Simulation summary

r2SCAN meta-GGA predicts that BaF6Ge2 (#15) (300 K) has a median phonon MFP for thermal transport of 7.3 nm, a κ-weighted median phonon speed of 1.7 km s⁻¹ and a τ_median of heat-conducting phonons of 4.0 ps.